Calculated properties

Ga4PAs3 in P-4m2, Te substituting for P, 1 in 4 | DFT-PBEsol (remark: doubtful) | substitutional energy: 1.07 eV
cubic In2O7Si2 in Fd-3m, No. 227, Pt_In, 1 of 8 replaced | DFT (LDA) (remark: doubtful: it includes the strain energy of another functional's geometry) | substitutional energy: 4.49 eV
monoclinic ordered Ga2.5Al1.5N3P in Cm, No. 8, Ge_P (next to 3 Al and 1 Ga), 1 of 4 replaced | DFT (r2SCAN) (remark: doubtful) | substitutional energy: 2.66 eV
trigonal CrNbP in P31m, No. 157, Cl_P (next to 6 Cr and 3 Nb), 1 of 9 replaced | PET-OMat-S (machine-learned potential) | substitutional energy: 3.80 eV
CdHg4Te5 in I-4, As substituting for Te (next to 4 Hg), 1 in 15 | DFT-PBEsol | substitutional energy: 0.91 eV
monoclinic C3CrTaTi in Cm, No. 8, Mn_Cr (site 2 of 2), 1 of 4 replaced | DFT (r2SCAN) (remark: doubtful) | substitutional energy: 0.37 eV
monoclinic Al3As6In4Sb in Cm, No. 8, Sn_In (site 1 of 4), 1 of 12 replaced | optB88-vdW (remark: doubtful: it includes the strain energy of another functional's geometry) | substitutional energy: 0.94 eV
tetragonal AlGa4La2Pt3 in P-4m2, No. 115, Hf_La, 1 of 8 replaced | hybrid DFT (HSE06) (remark: doubtful) | substitutional energy: 1.77 eV
chalcopyrite BCuSe2, Sn_Cu, 1 of 8 replaced | hybrid DFT (HSE06) (remark: doubtful: it includes the strain energy of another functional's geometry) | substitutional energy: 3.90 eV
monoclinic BaLi2SSe3Si in Cm, No. 8, Sb_Se (site 1 of 2), 1 of 12 replaced | DFT-PBEsol | substitutional energy: 2.89 eV
cubic Hf3OZr in Pm-3m, No. 221, S_O, 1 of 8 replaced | DFT (r2SCAN) (remark: doubtful) | substitutional energy: 2.90 eV
monoclinic HfS8Sn2Ta in C2/m, No. 12, Sb_Sn, 1 of 4 replaced | rVV10 | substitutional energy: 0.97 eV
cubic Pd13Te3 in Fd-3m, No. 227, Br_Te (site 2 of 2), 1 of 6 replaced | r²SCAN+SOC (remark: doubtful: it includes the strain energy of another functional's geometry) | substitutional energy: 1.62 eV
M-type LuTaO4 in C2/c, Te substituting for Lu, 1 in 4 | hybrid DFT (HSE06) | substitutional energy: 10.47 eV
La2AgAl7 in P4mm, Pb substituting for Al (site 4 of 5), 1 in 28 | DFT (LDA) (remark: doubtful: it includes the strain energy of another functional's geometry) | substitutional energy: 1.05 eV
monoclinic AsGa4NP2 in Pm, No. 6, C_N, 1 of 4 replaced | DFT (LDA) (remark: doubtful: it includes the strain energy of another functional's geometry) | substitutional energy: 2.05 eV
rhombohedral FeMg2O6Ta in R3, No. 146, Ru_Fe, 1 of 4 replaced | DFT (r2SCAN) (remark: not the ground state) | substitutional energy: 2.31 eV
orthorhombic B4OsPu in Cmmm, No. 65, Cu_Os, 1 of 4 replaced | DFT (LDA) (remark: not the ground state; doubtful: it includes the strain energy of another functional's geometry) | substitutional energy: 0.94 eV
Y2Sc2GaN5 in R3m, Zr substituting for Sc (site 2 of 2), 1 in 6 | DFT-PBEsol | substitutional energy: -0.41 eV
orthorhombic CdCl3K in Imma, No. 74, Ga_Cd, 1 of 6 replaced | PET-OMat-S (machine-learned potential) | substitutional energy: 0.89 eV
tetragonal AlCaSi in I41md, No. 109, Sb_Si, 1 of 10 replaced | optB88-vdW (remark: doubtful: it includes the strain energy of another functional's geometry) | substitutional energy: 0.09 eV
orthorhombic ordered In0.5Ga0.5As0.75Sb0.25 in Fmm2, No. 42, Si_Sb, 1 of 4 replaced | PET-OMat-S+D3(BJ) (machine-learned potential) | substitutional energy: 0.68 eV
rhombohedral Lu4O9Sr3 in R3, No. 146, Ti_Lu (site 3 of 4), 1 of 8 replaced | r²SCAN+rVV10 | substitutional energy: 2.18 eV
delta′-NTi2 in I41/amd, No. 141, Mo_Ti, 1 of 20 replaced | mBEEF (remark: doubtful: it includes the strain energy of another functional's geometry) | substitutional energy: 1.48 eV